With r2SCAN+U, we obtain for gallium vanadium molybdenum oxide (Ga2VMoO6) in C2/c a 4d orbital population per Mo atom (occupied states) of 4.0, an occupied Mo 4d band center relative to the valence band maximum of -2.61 eV, a 2p orbital population per O atom (occupied states) of 5.0 and an occupied O 2p band center relative to the valence band maximum of -3.99 eV. With hybrid DFT (HSE06), we obtain for SrSi(PO4)2 in C2/m a computed band gap of 7.49 eV. Calculations on MnIn2TeO8 in Cmmm with r2SCAN+U shifted to the HSE06 gap yield a computed absorption onset energy minus bandgap of 0.23 eV, an optical absorption edge at 10 μm⁻¹ (direct transitions only) of 3.53 eV, a direct optical absorption coefficient α at λ = 589 nm of 0.00 per μm and a theoretical maximum power conversion efficiency of a 0.5 μm thick solar cell from direct absorption of 6.5 %. With r2SCAN shifted to the HSE06 gap, we obtain for Sr3NpO6 in R-3 a n(0) of 1.84, a high-frequency dielectric constant ε∞ of 3.38, a refractive index n (λ = 589 nm) of 1.87, a birefringence Δn at long wavelengths of 0.019, a birefringence value (Δn) at λ = 589 nm of 0.021 and an Abbe number of 37.